Simulation summary

1. Zn2OTe in I-42d: r2SCAN meta-GGA magnetic moment 0.00 μB per formula unit
2. Y6Pt13Al4 in Im-3m: r2SCAN meta-GGA magnetic moment 0.00 μB per formula unit
3. copper(II) metavanadate (CuV2O6) in P-1: r2SCANh (remark: the magnetic order is undecided) magnetic moment 1.00 μB per formula unit
4. ReMn in Fd-3m: r2SCAN meta-GGA magnetic moment 0.00 μB per formula unit
5. NpCo2 in R-3m: DFT (PBEsol) magnetic moment 0.00 μB per formula unit
6. Sc3Al5O12 in R-3: r2SCAN meta-GGA magnetic moment 0.00 μB per formula unit
7. kermesite (antimony oxysulfide): r2SCAN+rVV10 magnetic moment 0.00 μB per formula unit
8. Ba7PtTi32O72 in Amm2: r2SCAN meta-GGA magnetic moment 0.00 μB per formula unit
9. Sc2HfB6 in R-3m: r2SCAN meta-GGA magnetic moment 0.00 μB per formula unit
10. KLa4BiSe8 in I-4: r2SCAN meta-GGA magnetic moment 0.00 μB per formula unit
11. Ga4As3N in P-43m: r2SCAN+rVV10 magnetic moment 0.00 μB per formula unit
12. Nb7Pd14PtAu5 in Cm: r2SCAN meta-GGA magnetic moment 0.00 μB per formula unit
13. ZrMoRu2 in I4/mmm: r2SCAN+rVV10 magnetic moment 0.00 μB per formula unit
14. ErSeF in P4/nmm: SOGGA (remark: another spin order may be lower) magnetic moment 2.88 μB per formula unit
15. TiCo7 in Fm-3m: DFT (PBEsol) magnetic moment 8.46 μB per formula unit
16. PbSnO3 in I4/m: r2SCAN meta-GGA magnetic moment 0.00 μB per formula unit